First-principles data

We ran rev-vdW-DF2 on RhSn2 (space group Fm-3m) and found that its volume of the conventional unit cell (Z = 4) is 271.4 Å³.
We ran r2SCAN on gallium orthotantalate (space group #12) and found that its volume of the conventional unit cell is 298.2 Å³ and its number of formula units Z is 4.
We ran r2SCAN+rVV10 on C10H10ClN3O2S (space group #9) and found that its volume of the conventional unit cell (108 atoms) is 1121 Å³.
When cinnabar-type mercuric selenide is calculated with PBEsol, the volume of the conventional unit cell is 152.5 Å³, the number of formula units Z is 3 and the volume per atom is 25.41 Å³.
We ran PBE on the Ru-Pt-Ni-Al compound RuPtNi2Al4 (space group #166) and found that its volume of the conventional unit cell (hexagonal axes, Z = 3) is 317.2 Å³.
We ran TM on Ga2 P1 Sb1 (space group #26) (remark: doubtful: the cell isn't fully relaxed) and found that its volume of the conventional unit cell is 189.9 Å³, its number of atoms in the cell is 8 and its volume per atom is 23.74 Å³.
We ran r2SCAN on the Sr-Pt-Pb compound Sr5PtPb2 (space group #69) and found that its volume of the conventional unit cell is 2303 Å³ and its number of formula units Z is 8.
We ran HSE06 on zinc indium selenide (Zn3In2Se6) (space group #146) and found that its volume of the conventional unit cell (hexagonal axes) is 859.4 Å³ and its number of atoms in the cell is 33.
When silver lead bismuth iodide (Ag2PbBiI) (space group #156) is calculated with LDA, the volume of the conventional unit cell (Z = 1) is 143.2 Å³.
We ran SevenNet-l3i5 (machine-learned potential) on tungsten diphosphide (space group #12) and found that its volume of the conventional unit cell (Z = 4) is 178.1 Å³.
When cesium antimonide (Cs2Sb) (space group #62) is calculated with r2SCAN+rVV10, the volume of the conventional unit cell is 1134 Å³ and the number of formula units Z is 8.
When Cs10LiCu4Nb4AsTe20 (space group C2) is calculated with r2SCAN+rVV10, the volume of the conventional unit cell is 3104 Å³ and the number of formula units Z is 2.
We ran PBE+U on B4 Ca3 Co3 O12 (space group #146) and found that its volume of the conventional unit cell (hexagonal axes, 66 atoms) is 802.6 Å³.
We ran r2SCAN+D4 on Pt2Te3 (space group R-3m) and found that its volume of the conventional unit cell (hexagonal axes) is 723.6 Å³ and its number of atoms in the cell is 30.
When PdGe (space group P63/mmc) is calculated with PET-OMAD-S (machine-learned potential), the volume of the conventional unit cell is 66.05 Å³ and the number of formula units Z is 2.
When Cu2 Ga1 In5 P4 S4 (space group #121) is calculated with r2SCAN, the volume of the conventional unit cell (32 atoms) is 727.2 Å³.